crystal, symmetry, functional, result
LiNb₃O₆, #71, r²SCAN, volume of the conventional unit cell 466.4 Å³; number of atoms in the cell 40
c-ZrO₂, -, PBE, volume of the conventional unit cell (Z = 4) 134.0 Å³
chalcopyrite BeSiP₂, -, PET-OMat-S (machine-learned potential), volume of the conventional unit cell (Z = 4) 269.7 Å³; volume per atom 16.85 Å³
In3GaSe2S2, R3m, PBEsol+D3, "volume of the conventional unit cell (hexagonal axes, 24 atoms) 608.9 Å³"
La₂AuSi₂, #12, WC, volume of the conventional unit cell (20 atoms) 474.6 Å³
Y₅Sn₃, #193, HSE06+D3, volume of the conventional unit cell (Z = 2) 432.6 Å³; volume per atom 27.04 Å³
SnAsTe₃, #11, r²SCAN, volume of the conventional unit cell 322.0 Å³; number of atoms in the cell 10
La₃PSe₂, #12, PET-OMat-S (machine-learned potential), volume of the conventional unit cell 676.6 Å³; number of formula units Z 4